First-principles data

When triclinic C9H6S2 (#2) is calculated with r2SCAN+rVV10, the hole mass along an axis tilted 16° from [01−1] is 1.7 mₑ, the hole mass along an axis tilted 16° from [110] is 5.0 mₑ and the hole effective mass at 21° from the a* axis is 10 mₑ.
When LaCuOSe (P4/nmm) is calculated with r2SCAN, the formation energy is -2.22 eV/atom.
When monoclinic NiHf2S4 (#8) is calculated with r2SCAN, the number of electrons in occupied 3d states per Ni atom is 8.9, the barycentre of the filled part of the Ni 3d band referenced to the valence band edge Ev is -1.84 eV, the number of electrons in occupied 5d states per Hf atom is 2.8, the number of electrons in occupied 3p states per S atom is 4.6 and the barycentre of the filled part of the S 3p band referenced to the valence band edge Ev is -4.43 eV.
We ran HSE06 on the F_O defect in tetragonal tricalcium aluminate (#139) (site 8g at 0 0.5 0.08) and found that its (+/0) level relative to the valence band maximum is 3.65 eV, its (+/0) level's depth below the conduction band minimum is 0.56 eV, its (0/-) level relative to the valence band maximum is 3.96 eV and its (0/-) level's depth below the conduction band minimum is 0.24 eV.
When tetragonal Ti5Pd4P4 (#87) is calculated with r2SCAN, the electronic density of states at the Fermi level N(EF) is 0.58 per eV per atom.
When Rb3(B12H12)Br (R-3m) is calculated with r2SCAN, the 11 component of the elastic stiffness tensor in Voigt notation is 30.2 GPa, the 12 component of the elastic stiffness tensor in Voigt notation is 10.9 GPa, the 13 component of the elastic stiffness tensor in Voigt notation is 10.8 GPa, the 33 component of the elastic stiffness tensor in Voigt notation is 26.2 GPa, the 44 component of the elastic stiffness tensor in Voigt notation is 14.3 GPa and the 14 component of the elastic stiffness tensor in Voigt notation is 1.2 GPa.
We ran r2SCAN on Sr4Pt3Si (Pmm2) and found that its imaginary dielectric function ε2 (interband only) at 0.5 eV is 22, its imaginary dielectric function ε2 (interband only) at 0.75 eV is 21, its imaginary dielectric function ε2 (interband only) at 1 eV is 14, its imaginary dielectric function ε2 (interband only) at 1.25 eV is 14, its imaginary dielectric function ε2 (interband only) at 1.5 eV is 13 and its imaginary dielectric function ε2 (interband only) at 2 eV is 11.
We ran r2SCAN on monoclinic SrZnPoO5 (#15) and found that its energy above the ground-state hull is 18 meV atom⁻¹, its energy of cohesion is 4.10 eV/atom, its crystallographic density Dx is 6.23 g/cc and its E_form (SOC) is -1.549 eV/atom.
When tetragonal LaNbSn (#129) is calculated with r2SCAN, the magnitude of e²qQ/h at the Nb site is 9.95 MHz, the highest ν_NQR(Nb) is 1.66 MHz, the EFG Vzz (Sn) is -1.57 ×10²¹ V/m² and the EFG asymmetry parameter η at the Sn site is 0.00.
When orthorhombic MgCoNi14 (#38) is calculated with r2SCAN, the plasma frequency is 5.24 eV, the RMS Fermi velocity is 3.20 ×10⁵ m/s, the figure of merit ρ0λ is 8.34 ×10⁻¹⁶ Ω m², the smallest intraband plasma frequency is 4.80 eV, the maximum plasma energy ħω_p is 5.48 eV and the ρλ along the most favorable axis is 7.34 ×10⁻¹⁶ Ω m².
We ran r2SCAN+rVV10 on monoclinic Sr2CeNpS6 (#14) and found that its NN Np–S separation is 2.66 Å, its NN Ce–S separation is 2.70 Å and its NN Sr–S separation is 2.97 Å.
When hexagonal Zn5Ga (#189) is calculated with r2SCAN, the volume-normalised absorption cross-section of a small spherical particle in water over 400–700 nm is 5.8 μm²/μm³ and the volume-normalised absorption cross-section of a small spherical particle in water over 700–1350 nm is 2.6 μm²/μm³.
When cubic V2WTi (#225) (at 3 GPa) is calculated with PBEsol, the lowest ω_opt(Γ) (< 0 if imaginary) is 188.3 1/cm.
When ZrP (P63/mmc) (on the lattice of NpP) is calculated with PBEsol, the nearest-neighbor distance averaged over all atoms is 2.774 Å and the Zr-site bond length averaged over the 8 nearest neighbours is 2.835 Å.
When a (100) slab of tetragonal Zn2SnGeAs4 (#82) (14.4 Å film) is calculated with HSEsol, the calculated min. direct gap is 1.034 eV.
When perovskite SrBiO3 (+1.5% biaxial strain in the (010) plane) is calculated with PBEsol, the 50th-percentile optical transition energy is 2.791 eV, the energy relative to the unstrained structure is 3.633 meV atom⁻¹ and the average in-plane stress (σxx + σyy)/2 (tensile > 0) is 2.678 GPa.
We ran r2SCAN-L on the Hf_Zr defect (site 1 of 2) in trigonal Zr2Ti3NbN6 (#156) (1 in 8) (remark: doubtful: it includes the strain energy of another functional's geometry) and found that its substitution energy is -0.11 eV.
When trigonal MnCo2Fe3 (#164) is calculated with MEAM (force field), the bulk modulus B0 is 194 GPa.
We ran PBEsol+DMFT on rhombohedral Pd2Ni3 (#166) and found that its largest persistent d-electron local moment in the paramagnet is 0.566 Bohr magnetons, its maximum short-time (τ = 0) d-shell moment is 1.067 Bohr magnetons and its QP mass enhancement is 2.796.
When monoclinic UAt4 (#12) is calculated with r2SCAN+rVV10, the formation energy is -0.77 eV/atom.
We ran r2SCAN on Pb2Cu(BO3)2 (P21/c) and found that its Pugh's ratio B/G is 2.22, its speed of sound (longitudinal) is 3.68 km/s, its shear-wave speed cs is 1.95 km/s, its average sound speed v_avg is 2.18 km/s, its θ_Debye is 279 K and its minimum lattice contribution to the thermal conductivity is 0.78 W/(m K).
We ran r2SCAN on the v_As⁰ defect in orthorhombic vanadium arsenide (#63) (As-rich) and found that its formation energy is 3.49 eV.
We ran r2SCAN+U+rVV10 shifted to the HSE06 gap on orthorhombic In2VCl5 (#44) and found that its calculated absorption onset relative to the band gap is 0.39 eV, its threshold energy for direct absorption of 10 per micrometer is 4.37 eV, its linear absorption coefficient (direct transitions, 589 nm) is 0.00 per μm and its ideal solar cell efficiency η (thickness L = 0.5 μm, direct absorption) is 7.9 %.
When tetragonal PdCuZnAl (#99) is calculated with PET-OMat-S (machine-learned potential), the bulk modulus B0 is 125 GPa.